Calculated properties

Yb₃HgPbH₂ [#107] / r²SCAN / net moment 0.00 μB/formula unit
FeCoB₂ [#38] / r²SCAN / net moment 0.00 μB/formula unit
BaCa₅Ir₂O₁₂ [#1] / r²SCAN (remark: another spin order may be lower) / net moment 6.0 μB/formula unit
B19′ ZrCu martensite / r²SCAN / net moment 0.00 μB/formula unit
barium pyroborate [#60] / r²SCAN / net moment 0.00 μB/formula unit
Sr2Sb2O2S3 [C2/c] / r2SCAN+rVV10 / net moment 0.00 μB/formula unit
CoOF [P21] / r2SCAN+U / net moment 0.00 μB/formula unit
Fe₄AlGaB₄ [#12] / r2SCAN+SOC (remark: another spin order may be lower) / net moment 5.99 μB/formula unit
PtSi₂ [#225] / r²SCAN / net moment 0.00 μB/formula unit
Ag₉Zr₃O₁₆ [#81] / r²SCAN (remark: the magnetic order is undecided) / net moment 3.00 μB/formula unit
LiLuO2 [I41/amd] / r2SCAN+rVV10 / net moment 0.00 μB/formula unit
CsCu2Cl3 [Cmcm] / r²SCAN / net moment 0.00 μB/formula unit